Formula  Case  Functional  Remark  Electron potential energy step due to the dopant, SiO2 side minus Si side [eV]
Na_i at the SiO2/Si(001) interface (interface model with a dimer)  2D concentration of 1.69×10¹⁴ atoms per cm²  DFT-HSE06  includes band bending; an idealized interface; this method failed its lab check  -1.51